* Sc2TiNi2 in Immm, #71: r²SCAN imaginary dielectric function ε_2 (interband only) at 0.5 eV 84, imaginary dielectric function ε_2 (interband only) at 0.75 eV 55, imaginary dielectric function ε_2 (interband only) at 1 eV 42, imaginary dielectric function ε_2 (interband only) at 1.25 eV 36, imaginary dielectric function ε_2 (interband only) at 1.5 eV 27, imaginary dielectric function ε_2 (interband only) at 2 eV 16
* MgNi5As2 in Immm, #71: r²SCAN imaginary dielectric function ε_2 (interband only) at 3 eV 10, imaginary dielectric function ε_2 (interband only) at 5 eV 6.2
* Mg2Cu6As5 in I4/mmm, #139: r²SCAN imaginary dielectric function ε_2 (interband only) at 3 eV 9.5, imaginary dielectric function ε_2 (interband only) at 5 eV 9.1
* Sc2TiRh3 in Cmmm: r²SCAN imaginary dielectric function ε_2 (interband only) at 0.5 eV 62, imaginary dielectric function ε_2 (interband only) at 0.75 eV 31, imaginary dielectric function ε_2 (interband only) at 1 eV 28, imaginary dielectric function ε_2 (interband only) at 1.25 eV 24, imaginary dielectric function ε_2 (interband only) at 1.5 eV 20, imaginary dielectric function ε_2 (interband only) at 2 eV 13
* MgPd8P2 in C2/m, #12: r²SCAN imaginary dielectric function ε_2 (interband only) at 0.5 eV 78, imaginary dielectric function ε_2 (interband only) at 0.75 eV 53, imaginary dielectric function ε_2 (interband only) at 1 eV 37, imaginary dielectric function ε_2 (interband only) at 1.25 eV 25, imaginary dielectric function ε_2 (interband only) at 1.5 eV 22, imaginary dielectric function ε_2 (interband only) at 2 eV 16
* Au2P2Se6 in C2/m: r2SCAN+rVV10 imaginary dielectric function ε_2 (interband only) at 0.5 eV 30, imaginary dielectric function ε_2 (interband only) at 0.75 eV 9.5, imaginary dielectric function ε_2 (interband only) at 1 eV 3.9, imaginary dielectric function ε_2 (interband only) at 1.25 eV 3.7, imaginary dielectric function ε_2 (interband only) at 1.5 eV 4.9, imaginary dielectric function ε_2 (interband only) at 2 eV 4.3
* Mg5Pd4Pt in P4/mmm, #123: r²SCAN imaginary dielectric function ε_2 (interband only) at 3 eV 7.2, imaginary dielectric function ε_2 (interband only) at 5 eV 4.2
* SmAgSi in P-62m: r²SCAN imaginary dielectric function ε_2 (interband only) at 3 eV 18, imaginary dielectric function ε_2 (interband only) at 5 eV 7.1
* Ca2Pd4AuAs3 in P-4m2: r²SCAN imaginary dielectric function ε_2 (interband only) at 0.5 eV 54, imaginary dielectric function ε_2 (interband only) at 0.75 eV 32, imaginary dielectric function ε_2 (interband only) at 1 eV 27, imaginary dielectric function ε_2 (interband only) at 1.25 eV 21, imaginary dielectric function ε_2 (interband only) at 1.5 eV 17, imaginary dielectric function ε_2 (interband only) at 2 eV 11
* Pd8B2Sb in C2/m, #12: r²SCAN imaginary dielectric function ε_2 (interband only) at 3 eV 10, imaginary dielectric function ε_2 (interband only) at 5 eV 6.7
* ordered Sr0.5Ca0.5Ga2 in Immm, #71: r²SCAN imaginary dielectric function ε_2 (interband only) at 0.5 eV 14, imaginary dielectric function ε_2 (interband only) at 0.75 eV 18, imaginary dielectric function ε_2 (interband only) at 1 eV 16, imaginary dielectric function ε_2 (interband only) at 1.25 eV 11, imaginary dielectric function ε_2 (interband only) at 1.5 eV 8.5, imaginary dielectric function ε_2 (interband only) at 2 eV 19
* La2Pt3ZnSi4 in P-4m2: r²SCAN imaginary dielectric function ε_2 (interband only) at 3 eV 12, imaginary dielectric function ε_2 (interband only) at 5 eV 8.6
* HoZn in Pm-3m, #221: r²SCAN imaginary dielectric function ε_2 (interband only) at 3 eV 14, imaginary dielectric function ε_2 (interband only) at 5 eV 5.5
* Y6SbS5 in C2/m: r²SCAN imaginary dielectric function ε_2 (interband only) at 0.5 eV 55, imaginary dielectric function ε_2 (interband only) at 0.75 eV 41, imaginary dielectric function ε_2 (interband only) at 1 eV 18, imaginary dielectric function ε_2 (interband only) at 1.25 eV 8.4, imaginary dielectric function ε_2 (interband only) at 1.5 eV 4.9, imaginary dielectric function ε_2 (interband only) at 2 eV 2.6
* SrCa4Ir in Immm, #71: r²SCAN imaginary dielectric function ε_2 (interband only) at 3 eV 4.0, imaginary dielectric function ε_2 (interband only) at 5 eV 2.7
* Ag7Ga2Al2 in Imm2: r²SCAN imaginary dielectric function ε_2 (interband only) at 3 eV 12, imaginary dielectric function ε_2 (interband only) at 5 eV 3.4